DFT results

LiMo₂O₄ (P2₁/c) / r²SCAN / total spin moment per formula unit 0.00 μB